According to r2SCAN, Zr₅CuZn₄ (space group P4/mmm) has a cell volume of 181.3 Å³ and a number of atoms in the cell of 10. At the r2SCAN level, Sc4Se3S (space group R-3m) shows a volume of the conventional unit cell (hexagonal axes) of 473.3 Å³ and a number of formula units Z of 3.